Q: What does r2SCAN give for a (10-10)-oriented surface of wurtzite GaP (terminated by GaP over GaP)?
A: The calculated Eg(surface) is 1.60 eV.